Simulation summary

| crystal | symmetry | system | method | remark | result | experiment |
|---|---|---|---|---|---|---|
| GaGeO3 | P-31m | - | DFT-r2SCAN | - | calculated widest gap in the density of states around E<sub>F</sub> 2.902 eV; calculated HOMO-LUMO energy gap ΔE<sub>HL</sub> 2.902 eV | - |
| In5GaN6 | Cm | neutral N vacancy (site 1 of 6), 36-atom cell | DFT (LDA) | - | calculated widest gap in the density of states around E<sub>F</sub> 0.913 eV; calculated HOMO-LUMO energy gap ΔE<sub>HL</sub> 0.000 eV | - |
| InGaSeTe | P3m1 | - | B1WC | doubtful | calculated widest gap in the density of states around E<sub>F</sub> 0.801 eV; calculated HOMO-LUMO energy gap ΔE<sub>HL</sub> 0.801 eV | - |
| Mg<sub>2</sub>CdZn<sub>2</sub>O<sub>5</sub> | I-4m2, tetragonal | cadmium-site lithium (Li<sub>Cd</sub>), substituted fraction x = 1/5 | HSE12 | - | calculated widest gap in the density of states around E<sub>F</sub> 3.190 eV; calculated HOMO-LUMO energy gap ΔE<sub>HL</sub> 0.000 eV; largest local magnetic moment (spin contribution) 0.152 μ_B | - |
| HfSnS<sub>3</sub>Se | P-1, triclinic | sulfur-site arsenic (As<sub>S</sub>) (site 1 of 3), substituted fraction x = 1/12 | HISS | - | calculated widest gap in the density of states around E<sub>F</sub> 0.711 eV; calculated HOMO-LUMO energy gap ΔE<sub>HL</sub> 0.000 eV; net spin magnetization integrated over the cell 1 μ_B; largest local magnetic moment (spin contribution) 0.416 μ_B | - |
| CsLiMgS<sub>2</sub> | I-4m2, tetragonal | - | DFT-r2SCAN | - | calculated widest gap in the density of states around E<sub>F</sub> 3.818 eV; calculated HOMO-LUMO energy gap ΔE<sub>HL</sub> 3.818 eV | - |
| KAgRuCl<sub>6</sub> | P312, trigonal | neutral helium interstitial defect (He<sub>i</sub>), 27-atom supercell | CAM-B3LYP | doubtful: the cells may be in different spin or electronic states, so their differences needn't come from the stated change | calculated widest gap in the density of states around E<sub>F</sub> 4.229 eV | - |
| Hf2ZrTiS8 | P3m1 | - | r²SCAN+rVV10 | - | calculated widest gap in the density of states around E<sub>F</sub> 0.677 eV; calculated HOMO-LUMO energy gap ΔE<sub>HL</sub> 0.677 eV | - |
| SnGe<sub>5</sub>Te<sub>6</sub> | Pm, monoclinic | - | SOGGA11 | - | calculated widest gap in the density of states around E<sub>F</sub> 0.311 eV; calculated HOMO-LUMO energy gap ΔE<sub>HL</sub> 0.311 eV | - |
| CdCN2 | R-3m | - | HISS | - | calculated widest gap in the density of states around E<sub>F</sub> 4.256 eV; calculated HOMO-LUMO energy gap ΔE<sub>HL</sub> 4.256 eV | - |
| In<sub>7</sub>GaSe<sub>6</sub>S<sub>2</sub> | Pm, monoclinic | - | SG4 | - | calculated widest gap in the density of states around E<sub>F</sub> 0.527 eV; calculated HOMO-LUMO energy gap ΔE<sub>HL</sub> 0.527 eV | - |
| VNbO<sub>4</sub> | C2/c, monoclinic | - | PBEsol+U | - | calculated widest gap in the density of states around E<sub>F</sub> 1.188 eV; calculated HOMO-LUMO energy gap ΔE<sub>HL</sub> 1.188 eV | - |
| Sr<sub>2</sub>CuP<sub>2</sub>O<sub>8</sub> | C2/m, monoclinic | phosphorus-site germanium (Ge<sub>P</sub>), substituted fraction x = 1/4 | DFT-PBEsol | not the ground state | calculated widest gap in the density of states around E<sub>F</sub> 2.738 eV; calculated HOMO-LUMO energy gap ΔE<sub>HL</sub> 0.000 eV | - |
| BaZrO<sub>3</sub> | Imma, orthorhombic | - | BLYP | - | calculated widest gap in the density of states around E<sub>F</sub> 3.415 eV; calculated HOMO-LUMO energy gap ΔE<sub>HL</sub> 3.415 eV | BaZrO3 (cubic perovskite, Pm-3m): band gap 5.3 eV |
| KLaTi<sub>2</sub>O<sub>6</sub> | P4/mmm, tetragonal | - | DFT-HSE06 | - | calculated widest gap in the density of states around E<sub>F</sub> 3.323 eV; calculated HOMO-LUMO energy gap ΔE<sub>HL</sub> 3.323 eV | - |
| CsRb<sub>2</sub>Ag<sub>3</sub>Bi<sub>2</sub> | R-3m, rhombohedral | silver-site zinc (Zn<sub>Ag</sub>), substituted fraction x = 1/12 | optB86b-vdW | - | calculated widest gap in the density of states around E<sub>F</sub> 0.962 eV; calculated HOMO-LUMO energy gap ΔE<sub>HL</sub> 0.000 eV | - |